1. KErTe4 in P4/nbm: r2SCAN+rVV10 (remark: 4f levels left out) E above hull 10 meV/atom, crystallographic density Dx 6.01 g/cm3, formation energy with SOC -1.070 eV atom⁻¹
2. HoPS in Pnma: r2SCAN (remark: 4f levels left out) E above hull 0.0 meV/atom, crystallographic density Dx 6.45 g/cm3
3. In7AlSb8 in F-43m: r2SCAN+rVV10 E above hull 5 meV/atom, cohesive energy (E_coh) 2.99 eV atom⁻¹, crystallographic density Dx 5.52 g/cm3, formation energy with SOC -0.202 eV atom⁻¹
4. NiCm2SnO6 in P21/c: r2SCAN+U E above hull 24 meV/atom, crystallographic density Dx 10.18 g/cm3, total magnetic moment 0.00 μB per formula unit, formation energy with SOC -2.642 eV atom⁻¹
5. Na3Tl3FeBr8 in C2/m: r2SCAN+U+rVV10 E above hull 46 meV/atom, crystallographic density Dx 4.87 g/cm3, formation energy with SOC -1.195 eV atom⁻¹
6. K2Be3Se4 in P2/c: r2SCAN E above hull 0.0 meV/atom, cohesive energy (E_coh) 3.70 eV atom⁻¹, crystallographic density Dx 3.57 g/cm3
7. LiMnIrO6 in C2: r2SCAN E above hull 147 meV/atom, cohesive energy (E_coh) 4.49 eV atom⁻¹, crystallographic density Dx 6.08 g/cm3, formation energy with SOC -1.280 eV atom⁻¹
8. SrYCuTe3 in P21/m: r2SCAN+rVV10 E above hull 15 meV/atom, cohesive energy (E_coh) 4.39 eV atom⁻¹, crystallographic density Dx 5.65 g/cm3, formation energy with SOC -1.394 eV atom⁻¹
9. NaLi8NSe3 in Pm-3m: r2SCAN E above hull 16 meV/atom, cohesive energy (E_coh) 3.10 eV atom⁻¹, crystallographic density Dx 2.81 g/cm3
10. Pb4Y3BiO14 in R-3m: r2SCAN E above hull 4 meV/atom, cohesive energy (E_coh) 5.00 eV atom⁻¹, crystallographic density Dx 8.24 g/cm3, formation energy with SOC -1.950 eV atom⁻¹
11. RbPdAuCl6 in Cm: r2SCAN+rVV10 E above hull 69 meV/atom, cohesive energy (E_coh) 2.84 eV atom⁻¹, crystallographic density Dx 4.11 g/cm3, formation energy with SOC -0.964 eV atom⁻¹
12. AcAlPuO6 in P312: r2SCAN+U E above hull 124 meV/atom, crystallographic density Dx 7.57 g/cm3
13. double perovskite Ba2YSbO6: r2SCAN E above hull 0.0 meV/atom, cohesive energy (E_coh) 5.73 eV atom⁻¹, crystallographic density Dx 6.44 g/cm3, formation energy with SOC -2.949 eV atom⁻¹
14. La(OH)S in P21/m: r2SCAN E above hull 0.0 meV/atom, cohesive energy (E_coh) 5.30 eV atom⁻¹, crystallographic density Dx 4.22 g/cm3
15. CsAc(TeO3)2 in C2/c: r2SCAN E above hull 9 meV/atom, cohesive energy (E_coh) 4.57 eV atom⁻¹, crystallographic density Dx 5.64 g/cm3, formation energy with SOC -1.974 eV atom⁻¹
16. Ba3CrTa2O9 in C2/m: r2SCAN+U E above hull 14 meV/atom, crystallographic density Dx 7.68 g/cm3, formation energy with SOC -3.213 eV atom⁻¹
17. La3FeO6 in Cmc21: r2SCAN+U E above hull 10 meV/atom, crystallographic density Dx 5.94 g/cm3
18. CsTlRe2O8 in P-3m1: r2SCAN+rVV10 E above hull 71 meV/atom, cohesive energy (E_coh) 5.28 eV atom⁻¹, crystallographic density Dx 4.78 g/cm3, formation energy with SOC -1.763 eV atom⁻¹
19. Na2TlCrBr6 in R3: r2SCAN+U+rVV10 E above hull 63 meV/atom, crystallographic density Dx 4.39 g/cm3, formation energy with SOC -1.233 eV atom⁻¹
20. V(PO4)Cl in C2/c: r2SCAN+U E above hull 33 meV/atom, crystallographic density Dx 3.13 g/cm3
21. Mn2CrSbO6 in P21/c: r2SCAN+U E above hull 31 meV/atom, crystallographic density Dx 5.92 g/cm3, formation energy with SOC -1.996 eV atom⁻¹
22. HfF4 in P21/c: r2SCAN E above hull 0.0 meV/atom, cohesive energy (E_coh) 6.05 eV atom⁻¹, crystallographic density Dx 7.17 g/cm3, formation energy with SOC -4.071 eV atom⁻¹; vs experiment: HfF4 (C2/c): cohesive energy 5.97 eV per atom (heats of formation); HfF4 (monoclinic, C2/c): density 7.13 g/cm³, formation enthalpy -461.4 kcal/mol, or -4.002 eV/atom (298 K)
23. K4U3Si4O17 in C2/m: r2SCAN+U E above hull 11 meV/atom, crystallographic density Dx 4.35 g/cm3
24. CsTlCoI4 in P21/m: r2SCAN+U+rVV10 E above hull 14 meV/atom, crystallographic density Dx 5.12 g/cm3, formation energy with SOC -0.811 eV atom⁻¹
25. copper(II) hexafluoroarsenate (Cu(AsF6)2) in P-1: r2SCAN+rVV10 E above hull 0.0 meV/atom, cohesive energy (E_coh) 3.60 eV atom⁻¹, crystallographic density Dx 4.17 g/cm3
26. Mg5TeSe4 in I-4m2: r2SCAN+rVV10 E above hull 30 meV/atom, cohesive energy (E_coh) 3.59 eV atom⁻¹, crystallographic density Dx 3.43 g/cm3, formation energy with SOC -1.351 eV atom⁻¹
27. Li2Al(CO3)(PO4) in P21/m: r2SCAN E above hull 24 meV/atom, cohesive energy (E_coh) 5.56 eV atom⁻¹, crystallographic density Dx 2.59 g/cm3
28. RbLiTiS3 in C2/c: r2SCAN E above hull 0.0 meV/atom, cohesive energy (E_coh) 4.22 eV atom⁻¹, crystallographic density Dx 2.84 g/cm3
29. CaCuP4O12 in C2/c: r2SCAN+U E above hull 10 meV/atom, crystallographic density Dx 3.05 g/cm3
30. Cs4PrAc3O8 in R-3m: r2SCAN (remark: 4f levels left out) E above hull 8 meV/atom, crystallographic density Dx 6.88 g/cm3, formation energy with SOC -2.707 eV atom⁻¹
31. K3ReTeO8 in R3m: r2SCAN E above hull 21 meV/atom, cohesive energy (E_coh) 4.47 eV atom⁻¹, crystallographic density Dx 4.09 g/cm3, formation energy with SOC -1.757 eV atom⁻¹
32. KLiAgF6 in C2: r2SCAN E above hull 37 meV/atom, cohesive energy (E_coh) 3.15 eV atom⁻¹, crystallographic density Dx 3.19 g/cm3